At the HSE06 level, tungsten dinitride in P63/mmc, no. 194 shows a volume of the conventional unit cell (Z = 2) of 56.22 Å³.